- VTiS₄ (C2/m, No. 12): r2SCAN+rVV10 ΔE_hull 35 meV/atom, cohesion energy 4.95 eV atom⁻¹, DOS at the Fermi level 0.30 per eV per atom, band-structure Sommerfeld coefficient γ_band 4.20 mJ/(mol K²), mass density 3.41 g/cc